DFT results

Task: estimate the HSE06 result for tetragonal MgMnSe₂ (space group #123) (3:3 superlattice) (remark: not the ground state).
Answer: net magnetization 1.25 μ_B/atom

Task: estimate the r²SCAN result for cubic NbMnRuZn (space group #216).
Answer: net magnetization 0.00 μ_B/atom

Q: What does r²SCAN give for monoclinic NaNpO₃ (space group #9)?
A: The net magnetization is 0.40 μ_B/atom.

Q: What does r2SCAN+rVV10 give for cubic K₃Zn₄InF₁₂ (space group #229)?
A: The net magnetization is 0.00 μ_B/atom.

Q: What does rMS-RPBEl give for hcp nickel (space group #194) (+1.5% shear deformation between [0001] and [11̄00])?
A: The net magnetization is 0.69 μ_B/atom.
When unstrained Ni (fcc, Fm-3m) is measured, the saturation moment per atom is 0.61 μB.

Task: estimate the PBEsol+SOC result for cubic CsKUBr₆ (space group #216).
Answer: net magnetization 0.18 μ_B/atom

Q: What does r²SCAN give for tetragonal GdRuAsO (space group #129)?
A: The net magnetization is 0.00 μ_B/atom.

Task: estimate the r²SCAN result for cubic Ag₂Pt₂O₇ (space group #227).
Answer: net magnetization 0.09 μ_B/atom

Q: What does r2SCAN+rVV10 give for orthorhombic Al₂GeSb₂SiO₁₂ (space group #35)?
A: The net magnetization is 0.00 μ_B/atom.

Q: What does HISS give for a (100) film of Sc3SiSe (about 15 Å thick (on the ordered crystal's own axes), with Fe for the outermost Sc)?
A: The net magnetization is 0.19 μ_B/atom.

Q: What does r²SCAN give for La2FeNi3As4 (space group P-4m2)?
A: The net magnetization is 0.00 μ_B/atom.

Q: What does r²SCAN give for hexagonal Sc₈PdIn₃ (space group #186)?
A: The net magnetization is 0.00 μ_B/atom.

Task: estimate the r²SCAN result for cubic Laves phase EuAl₂.
Answer: net magnetization 0.00 μ_B/atom

Task: estimate the r²SCAN result for monoclinic ordered MnSn₀.₅Ge₀.₅ (space group #11) (remark: the magnetic order is undecided).
Answer: net magnetization 1.58 μ_B/atom

Q: What does r²SCAN give for RhCu8 (space group I4/mmm)?
A: The net magnetization is 0.00 μ_B/atom.

Q: What does r2SCAN+U give for Cu5Zn6V6O26 (space group P-1) (remark: the magnetic order is undecided)?
A: The net magnetization is 0.02 μ_B/atom.